{"compound": "CsAg2Br2F", "space_group": "P21/m", "method": "r²SCAN+rVV10", "field gradient Vzz (Cs) [×10²¹ V/m²]": -4.31, "field gradient's asymmetry (Cs)": 1, "quadrupole coupling size (Cs) [MHz]": 0.357, "highest NQR line (Cs) [MHz]": 0.068, "field gradient Vzz (Ag) [×10²¹ V/m²]": 7.10, "field gradient's asymmetry (Ag)": 0.49}
{"compound": "orthorhombic HfSc2P", "space_group": "#63", "method": "r²SCAN", "resistivity times mean free path along worst axis [×10⁻¹⁶ Ω m²]": 98.7}